Pb2SiSe4 (P2_1/c); r2SCAN meta-GGA; formation energy: -0.63 eV per atom